First-principles data

DFT (r2SCAN) predicts that GaPdLa [Pnma] has a real part of the dielectric function at 633 nm of -2.1 and an imaginary part of the relative permittivity at 633 nm of 16.
DFT (r2SCAN) gives Y2AlSi3 [Fmmm] a real part of the dielectric function at 633 nm of -10 and an imaginary part of the relative permittivity at 633 nm of 25.
DFT (r2SCAN) predicts that ZnPdDy [P6̄2m] has a real part of the dielectric function at 633 nm of -7.1 and an imaginary part of the relative permittivity at 633 nm of 12.
DFT (r2SCAN) gives Cu₃Ni [Pm3̄m] a real part of the dielectric function at 633 nm of -6.3 and an imaginary part of the relative permittivity at 633 nm of 20.